Calculated properties

Ba2In2O5 (Ima2, No. 46), start: HSE06 | G0W0 from HSE06 (with r²SCAN's spin-orbit coupling added) | minimum direct G0W0 band gap with spin-orbit coupling (HSE06 starting point): 2.96 eV | G0W0+SOC offset of the lowest direct gap above the band gap (HSE06 starting point): 0.00 eV